compound & symmetry & theory & remark & net magnetic moment [μB/formula unit] \\
\hline
Co2GeO4 & I-42d & DFT (r2SCAN) & - & 0.00 \\
Fe3NiO & Pm-3m & DFT-PBEsol & doubtful; another spin order may be lower & 7.81 \\
Fe4Co3Pt & P4/mmm & DFT (LDA) & another spin order may be lower & 16.00 \\
Mn2Ge & P63/mmc & DFT-PBEsol & other calculations of this phase find no net moment & 4.04 \\